First-principles data

We ran r²SCAN+rVV10 on cubic HgF2 (111) with a trigonal ZrTe2 (0001) overlayer and found that its closest atomic contact across the interface is 3.16 Å and its dipole-induced potential shift at the interface is -1.49 eV.